First-principles data

formula	symmetry	system	lab value	theory	remark	result
Ni2HgMgO4	P-3m1, no. 164	start: HSE06	-	G0W0@HSE06	-	band gap by G0W0 from HSE06 2.17 eV; least direct gap within one spin by G0W0 from HSE06 2.39 eV; splitting of the conduction edge between the spins by G0W0 from HSE06 0.00 eV; splitting of the valence edge between the spins by G0W0 from HSE06 0.00 eV
PtIrNb14	Cmmm, no. 65	-	-	DFT-r2SCAN	-	states at the Fermi level per eV per atom of its element (Nb 4d) 0.76; states at the Fermi level per eV per atom of its element (Ir 5d) 0.37; states at the Fermi level per eV per atom of its element (Pt 5d) 0.29
Mg2As2O7	P21/c	neutral O vacancy	-	DFT (LDA)	-	change of the net moment by a vacancy 0.00 μB
Ba3SbO6	P21/c, no. 14	-	-	DFT-r2SCAN	-	field gradient Vzz (Sb) -3.39 ×10²¹ V/m²; field gradient's asymmetry (Sb) 0.53; quadrupole coupling size (Sb) 44.5 MHz; highest NQR line (Sb) 12.7 MHz
SrCa2Si3O9	P-1	-	-	DFT-r2SCAN	-	mean Bader charge (Sr) 1.68 e; mean Bader charge (Ca) 1.65 e; mean Bader charge (Si) 3.30 e; mean Bader charge (O) -1.65 e
η-MgZn2	P63/mmc	-	MgZn2 (η', distorted Ni2In (B8_2) type, P21/m): density 4.34 g/cm³ (density from lattice constants, precipitate in Al-Zn-Mg alloy, electron diffraction)	DFT-PBEsol	-	density 5.41 g/cm³; states at Fermi level 0.24 per eV per atom
amorphous aluminum-hafnium-oxygen (25 at.% Al, 12.5 at.% Hf and 62.5 at.% O)	-	Mg atom occupying an Al site (Mg(Al))	-	DFT-HSE06	this method failed its lab check; a learned potential made the glass	standard deviation over sites of the transition level above valence band (0/-1) 0.15 eV
Y2TeO6	P212121, no. 19	conduction-band electrons	-	r²SCAN with spin–orbit coupling	-	Seebeck coefficient at 300 K (doping 1e+18 per cm³) -429 μV/K; Seebeck coefficient at 300 K (doping 1e+19 per cm³) -236 μV/K; Seebeck coefficient at 300 K (doping 1e+20 per cm³) -83 μV/K
alpha-terbium(III) sulfide	-	interstitial S (S(i))	-	r²SCAN with HSE06 band edges	further charges may be stable; 4f levels left out	transition level above valence band (+2/0) 0.69 eV; transition level below conduction band (+2/0) 0.64 eV
hafnia	Pca21, no. 29	vacancy–Sc defect pair (v(O)–Sc(Hf))	-	PBE0	-	binding energy (positive if they attract) (Sc_Hf(0) + v_O(+2) → Sc_Hf–v_O(+2)) 0.50 eV; binding energy (positive if they attract) (Sc_Hf(-1) + v_O(+2) → Sc_Hf–v_O(+1)) 0.82 eV; binding energy (positive if they attract) (Sc_Hf(-1) + v_O(+1) → Sc_Hf–v_O(0)) 0.47 eV; binding energy (positive if they attract) (Sc_Hf(-1) + v_O(0) → Sc_Hf–v_O(-1)) 0.03 eV; binding energy (positive if they attract) (Sc_Hf(-1) + v_O(-2) → Sc_Hf–v_O(-3)) -0.23 eV
Cr2Ba2CsH11	I4/mmm, no. 139	-	-	DFT-r2SCAN	-	hole mass (in the ab plane) 22 m_e
BiPbRb	P63mc, no. 186	-	-	DFT-HSE06	-	lattice constant a 4.709 Å; lattice constant c 13.44 Å; density 6.453 g/cm³; mean distance to the nearest neighbour 3.287 Å; shortest distance from Bi to its first shell of neighbours 3.083 Å; longest distance from Bi to its first shell of neighbours 3.083 Å
AuPdPt2Mg4	R-3m, no. 166	neutral antisite Au on the Pt sublattice (Au(Pt)), vs. pure elements, 32 atoms/cell	-	DFT-PBEsol	-	formation energy 0.43 eV
TaMo2Be2	P4/mbm	-	-	DFT-r2SCAN	-	density 10.07 g/cm³; energy above competing phases 6 meV/atom; cohesive energy 5.64 eV/atom; states at Fermi level 0.32 per eV per atom
AuTa2	Fmmm, no. 69	-	-	DFT-r2SCAN	-	field gradient Vzz (Ta) -5.57 ×10²¹ V/m²; quadrupole coupling size (Ta) 427 MHz; highest NQR line (Ta) 91.0 MHz
CoCr8	I4/mmm, no. 139	-	-	PBEsol+DMFT	-	largest lasting moment of a d shell in the paramagnet 0.768 μB; largest instantaneous moment of a d shell 1.961 μB; mass enhancement of the quasiparticles 1.601